Computed values

HSE06 with spin–orbit coupling predicts that HgCd2Te3 (Cc, No. 9) has an intrinsic carrier density at 600 K of 7.2e+15 cm^-3 and an intrinsic carrier density at 900 K of 1.5e+17 cm^-3.
r2SCAN with spin–orbit coupling gives HgZn2Se3 (Cc, No. 9) (remark: The undoped crystal's own electrons and holes change the coefficient by 10 μV/K or more up to 10¹⁸ per cm³ at 900 K, and the second set's often at heavier doping and lower temperature too. Those values hang on the gap, and on giving electrons and holes the same relaxation time. r2SCAN usually makes a gap too narrow. HSE06 gives these bands a gap of 1.32 eV) an intrinsic carrier density at 600 K of 4.9e+15 cm^-3 and an intrinsic carrier density at 900 K of 1.4e+17 cm^-3.
HSE06 with spin–orbit coupling gives ordered In0.75Al0.25As (P-43m, No. 215) an intrinsic carrier density at 600 K of 1.1e+15 cm^-3 and an intrinsic carrier density at 900 K of 4.5e+16 cm^-3.
HSE06 with spin–orbit coupling predicts that Ba2HfSe4 (I4/mmm, No. 139) has an intrinsic carrier density at 600 K of 1.8e+15 cm^-3 and an intrinsic carrier density at 900 K of 1.3e+17 cm^-3.
HSE06 with spin–orbit coupling gives Li3YBi2 (P-3m1) an intrinsic carrier density at room temperature of 1.2e+20 cm^-3, an intrinsic carrier density at 600 K of 1.4e+20 cm^-3 and an intrinsic carrier density at 900 K of 1.8e+20 cm^-3.
HSE06 with spin–orbit coupling gives Lu2Ta2O7 (Fd-3m, No. 227) an intrinsic carrier density at room temperature of 5.6e+19 cm^-3, an intrinsic carrier density at 600 K of 1.2e+20 cm^-3 and an intrinsic carrier density at 900 K of 2.1e+20 cm^-3.
r2SCAN with spin–orbit coupling gives CsCl-type CsAu (Pm-3m) an intrinsic carrier density at 900 K of 8.8e+15 cm^-3.
HSE06 with spin–orbit coupling gives Bi2TeS2 (R3m) an intrinsic carrier density at room temperature of 1.4e+16 cm^-3, an intrinsic carrier density at 600 K of 1e+18 cm^-3 and an intrinsic carrier density at 900 K of 6.3e+18 cm^-3.